## CaMg$_{2}$AsP (P3m1)
r²SCAN results
effective hole mass parallel to the ab plane: 1.1 m_0
effective hole mass along the crystallographic c axis: 0.26 m_0

## GeIrTe (P2$_{1}$/c), holes in the valence band
HSE06 + SOC results
maximum power factor divided by relaxation time at room temperature: 18 ×10¹⁰ W/(m K² s)
maximum power factor divided by relaxation time at 600 K: 50 ×10¹⁰ W/(m K² s)
maximum power factor divided by relaxation time at 900 K: 79 ×10¹⁰ W/(m K² s)

## Cu$_{2}$HgGeTe$_{2}$Se$_{2}$ (C2), $\mathrm{Vac_{Hg}}$ center, defect formation energy minimized over growth conditions
r2SCAN+rVV10 with HSE06 band edges results
defect formation energy at mid-gap: 0.87 eV

## Y$_{2}$(CN$_{2}$)$_{3}$ (C2/m), $\mathrm{N_{i}}$ center
r2SCAN with HSE06 band edges results
remark: further charges may be stable
emission bandwidth at room temperature for hole capture by a center of charge -1: 0.62 eV